According to r2SCAN+rVV10 with HSE06 band edges, S vacancy in Sb4Se3S3 in Pmc21 (site 2b at 0.5 0.45 0.27) (remark: further charges may be stable) has an E$_{ZPL}$ (electron capture, initial charge +1) of 0.80 eV, a Franck–Condon relaxation energy on electron trapping by the +1 charge state of 0.67 eV, a mean phonon energy E$_{ph}$ for capture of an electron by the +1 charge state of 12 meV, a lower-bound estimate of the Huang–Rhys parameter S for electron trapping in charge state +1 of 58.1 and a classical CC-diagram barrier to nonradiative electron trapping by a defect of charge +1 of 0.01 eV. According to r2SCAN+U+rVV10, MnCuBr$_{5}$ in #15 has a magnetic moment at the Cu site of -0.47 μ_B and a magnetic moment at the Mn site of 4.08 μ_B. According to r2SCAN shifted to the HSE06 gap, monoclinic lithium scandium plutonium selenide Li2ScPuSe4 in P2/m has a calculated E$_{onset}$ − E$_{g}$ of 0.31 eV, a threshold energy for direct absorption of 10 per micrometer of 2.32 eV, a direct absorption coefficient at 589 nm of 6.6 per μm and an ideal solar cell efficiency for a 0.5 μm thick absorber with direct absorption only of 24.1 %. According to r²SCAN, Pd$_{7}$Te$_{3}$ in #12 has a palladium 4d occupation number per atom of 9.3, an occupied Pd 4d band center relative to the Fermi level of -2.71 eV, a tellurium 5s occupation number per atom of 1.8, an occupied Te 5s band center relative to the Fermi level of -12.20 eV, a tellurium 5p occupation number per atom of 4.0 and an occupied Te 5p band center relative to the Fermi level of -4.67 eV. According to r²SCAN, the Rh$_{2}$CaB$_{2}$ (010) surface in #70 (top layer B, then CaRh$_{2}$) has an azimuthally averaged tensile surface stress of 2.1 N/m. At the HSE06 level, LiMn$_{2}$P$_{4}$O$_{14}$ in #1 shows a calculated VBM–CBM gap of 1.45 eV. At the HSE06 level, NbLuSe$_{4}$ in #15 shows a calculated VBM–CBM gap of 0.32 eV. According to GW (G0W0 from r2SCAN), MoCa$_{3}$O$_{6}$ in #148 has a calculated VBM–CBM gap of 4.57 eV. At the HSE06 level, Ta on Si's site in amorphous SiO2 (mean over sites) (remark: this method missed its lab check; a learned potential made the glass; HSE06 spreads holes too much in silica) shows a vertical transition level (+1 → 0) relative to the valence band maximum of 6.28 eV, a vertical (Franck–Condon) +1 → 0 transition level below the CBM of 1.21 eV, a vertical transition level (0 → +1) relative to the valence band maximum of 3.00 eV, a vertical (Franck–Condon) 0 → +1 transition level below the CBM of 4.49 eV, a vertical transition level (-1 → 0) relative to the valence band maximum of 3.17 eV and a vertical (Franck–Condon) -1 → 0 transition level below the CBM of 4.32 eV. At the r²SCAN level, Pt$_{3}$Ti$_{2}$Mg in #123 shows a magnitude of C$_{Q}$(Ti) of 1.39 MHz and a highest-frequency Ti NQR line of 0.297 MHz. At the r2SCAN and r2SCAN+rVV10 level, InAsSe$_{3}$ in #36 (remark: signs depend on the cell's orientation) shows an ionic part of the EO coefficient r$_{51}$ of -15.1 pm/V, an ionic part of the EO coefficient r$_{33}$ of 6.65 pm/V, an ionic part of the EO coefficient r$_{13}$ of -2.64 pm/V, an ionic part of the EO coefficient r$_{23}$ of 1.53 pm/V and an ionic part of the EO coefficient r$_{42}$ of 1.11 pm/V. According to r²SCAN, B3N2P in I-4m2 (+1.5% biaxial strain in the (110) plane) has a lowest optical phonon frequency at Γ (imaginary shown as negative) of 363.8 1/cm. At the HSE06 level, AlAgGeSe$_{4}$ in #82 shows a calculated VBM–CBM gap of 2.41 eV. Measurements on AlAgGeSe4 (phase not stated) find an optical gap of 2.02 eV (298 K). At the r²SCAN level, Zn$_{2}$Cu$_{2}$CaSr in #164 shows a ρλ along the worst axis of 26.1 ×10⁻¹⁶ Ω m². According to DD-RSH-CAM, CaO$_{2}$ in #15 (+1% uniaxial strain along [010]) has a calculated minimum direct band gap of 7.976 eV. At the r2SCAN + spin-orbit coupling level, Ru$_{2}$SbAs$_{3}$ in #6 (remark: The undoped crystal's own electrons and holes change the coefficient by 10 μV/K or more up to 10¹⁹ per cm³ at 600 K and up to 10²⁰ at 900 K, and the second set's often at heavier doping and lower temperature too. Those values hang on the gap, and on giving electrons and holes the same relaxation time. r2SCAN usually makes a gap too narrow. HSE06 gives these bands a gap of 0.64 eV) shows a Seebeck coefficient at zero doping and 300 K with 1/τ(E) ∝ DOS(E) of 302 uV/K, a Seebeck coefficient at zero doping and 600 K with 1/τ(E) ∝ DOS(E) of 48 uV/K and a Seebeck coefficient at zero doping and 900 K with 1/τ(E) ∝ DOS(E) of -15 uV/K.